## CdSc2Se4 (Fd-3m, No. 227), cadmium-site samarium, in the growth that favours it most
r2SCAN+rVV10 with HSE06 band edges results
defect formation enthalpy with the Fermi energy at midgap: 0.62 eV

## fluorite ceria, magnesium interstitial defect, in the growth that favours it most
r2SCAN with HSE06 band edges results
remark: further charges may be stable
defect formation enthalpy with the Fermi energy at midgap: 0.92 eV

## La2ScAlO6 (P21/c, No. 14), lanthanum vacancy, in the growth that favours it most
r2SCAN with HSE06 band edges results
remark: further charges may be stable
defect formation enthalpy with the Fermi energy at midgap: -0.27 eV

## Sc2SeS2 (Immm, No. 71), selenium-site nitrogen, in the growth that favours it most
r2SCAN with HSE06 band edges results
remark: further charges may be stable
defect formation enthalpy with the Fermi energy at midgap: 2.58 eV

## wurtzite cadmium sulfide (P63mc, No. 186), cadmium on the sulfur site, in the growth that favours it most
r2SCAN+rVV10 with HSE06 band edges results
defect formation enthalpy with the Fermi energy at midgap: 1.51 eV

## CaGa2As2 (R-3m, No. 166), hydrogen interstitial defect, in the growth that favours it most
r2SCAN with HSE06 band edges results
defect formation enthalpy with the Fermi energy at midgap: 1.30 eV

## strontium orthogermanate (P21/c, No. 14), oxygen-site chlorine, site 4e at 0.14 0.17 0.14, in the growth that favours it most
r2SCAN with HSE06 band edges results
defect formation enthalpy with the Fermi energy at midgap: 1.24 eV

## Cu2Ga2Se3S (C2, No. 5), copper on the gallium site, in the growth that favours it most
r2SCAN with HSE06 band edges results
remark: further charges may be stable
defect formation enthalpy with the Fermi energy at midgap: 0.45 eV

## β-B2O3 (Cmc21), Cl on O's site, site 4a at 0 0.25 0.93, in the growth that favours it most
r2SCAN with HSE06 band edges results
remark: further charges may be stable
defect formation enthalpy with the Fermi energy at midgap: 3.49 eV

## β-Ga2O3 (C2/m), Si on Ga's site, site 4i at 0.09 0 0.29, in the growth that favours it most
r2SCAN with HSE06 band edges results
defect formation enthalpy with the Fermi energy at midgap: -1.16 eV

## Cu2HgO4 (I41/a, No. 88), oxygen interstitial, in equilibrium with the phases into which the crystal would decompose
r2SCAN with HSE06 band edges results
remark: further charges may be stable
defect formation enthalpy with the Fermi energy at midgap: 1.89 eV

## BeSiAsP (Cc), Nb on Si's site, in the growth that favours it most
r2SCAN with HSE06 band edges results
defect formation enthalpy with the Fermi energy at midgap: 2.65 eV

## Cd2Sn2SbP3 (C2, No. 5), tin on the cadmium site, in the growth that favours it most
r2SCAN+rVV10 with HSE06 band edges results
remark: further charges may be stable
defect formation enthalpy with the Fermi energy at midgap: 0.58 eV

## strontium nitrate (Pa-3, No. 205), oxygen-site sulfur, in equilibrium with the phases into which the crystal would decompose
r2SCAN with HSE06 band edges results
remark: further charges may be stable
defect formation enthalpy with the Fermi energy at midgap: 9.01 eV

## Hf2ZrPt4Sb4 (I-42m, No. 121), antimony-site nitrogen, site 4e at 0 0 0.27, in the growth that favours it most
r2SCAN with HSE06 band edges results
remark: further charges may be stable
defect formation enthalpy with the Fermi energy at midgap: 5.52 eV

## Zr5Ti7O24 (Pc, No. 7), hydrogen interstitial defect, in the growth that favours it most
r2SCAN with HSE06 band edges results
remark: further charges may be stable
defect formation enthalpy with the Fermi energy at midgap: 0.31 eV

## stannite copper cadmium tin sulfide (I-42m, No. 121), copper vacancy, in the growth that favours it most
r2SCAN with HSE06 band edges results
defect formation enthalpy with the Fermi energy at midgap: 0.58 eV

## scheelite-type yttrium orthovanadate (I41/a, No. 88), hydrogen interstitial defect, in the growth that favours it most
r2SCAN with HSE06 band edges results
defect formation enthalpy with the Fermi energy at midgap: 0.44 eV

## MgGeN2 (I-42d), Ge vacancy, in equilibrium with the phases into which the crystal would decompose
r2SCAN with HSE06 band edges results
defect formation enthalpy with the Fermi energy at midgap: 7.56 eV

## Ba2AgSi3 (Fddd), P on Si's site, site 16f at 0.12 0.47 0.12, in the growth that favours it most
r2SCAN with HSE06 band edges results
defect formation enthalpy with the Fermi energy at midgap: 0.37 eV

## HgCdS2 (Pna21), Hg vacancy, in the growth that favours it most
r2SCAN+rVV10 with HSE06 band edges results
remark: further charges may be stable
defect formation enthalpy with the Fermi energy at midgap: 2.01 eV

## barium titanate (C2221, No. 20), oxygen vacancy, site 4b at 0 0.52 0.25, in the growth that favours it most
r2SCAN with HSE06 band edges results
remark: further charges may be stable
defect formation enthalpy with the Fermi energy at midgap: -3.34 eV

## Ag4SiO4 (P42/n), Ag vacancy, in equilibrium with the phases into which the crystal would decompose
r2SCAN with HSE06 band edges results
remark: further charges may be stable
defect formation enthalpy with the Fermi energy at midgap: 1.04 eV

## Cd4ZnS5 (R3m, No. 160), sulfur on the zinc site, in the growth that favours it most
r2SCAN with HSE06 band edges results
defect formation enthalpy with the Fermi energy at midgap: 1.32 eV